| Crystal | Space group | Functional | Result |
|---|---|---|---|
| Mg2Ti3O8 | No. 12 | r²SCAN | volume of the conventional unit cell (Z = 2) 281.8 Å³; volume per atom 10.84 Å³ |
| CeIrPt | No. 74 | HSE | volume of the conventional unit cell 217.8 Å³; number of atoms in the cell 12; volume per atom 18.15 Å³ |
| (HBr)2(SBr2) | C2 | rev-vdW-DF2 | volume of the conventional unit cell 398.3 Å³; number of formula units Z 2 |
| HfZrO4 | Pmmn | MACE-MPA-0 (machine-learned potential) | volume of the conventional unit cell 138.3 Å³; number of atoms in the cell 12 |
| YRu2AsP | No. 107 | GGA-PBEsol | volume of the conventional unit cell 161.8 Å³; number of formula units Z 2; volume per atom 16.18 Å³ |
| RaCaPd2O6 | P3m1 | MS1 | volume of the conventional unit cell (Z = 1) 152.0 Å³ |
| NaSe | P-62m | GGA-PBEsol | volume of the conventional unit cell (12 atoms) 299.4 Å³; volume per atom 24.95 Å³ |
| RbKNaF3 | No. 44 | HSE | volume of the conventional unit cell 240.3 Å³; number of formula units Z 2; volume per atom 20.03 Å³ |
| chalcopyrite copper gallium telluride | - | r2SCAN0 | volume of the conventional unit cell (16 atoms) 434.9 Å³ |
| WMo6 | No. 139 | r²SCAN | volume of the conventional unit cell 219.4 Å³; number of atoms in the cell 14 |
| strontium orthostannate | No. 64 | HSE | volume of the conventional unit cell (Z = 4) 414.7 Å³ |
| Sr4S3O | No. 221 | PET-OMAD-S (machine-learned potential) | volume of the conventional unit cell 196.4 Å³; number of formula units Z 1 |